First-principles data

With MACE-MPA-0 (machine-learned potential), we obtain for β-diniobium nitride a cell volume (9 atoms) of 124.4 Å³.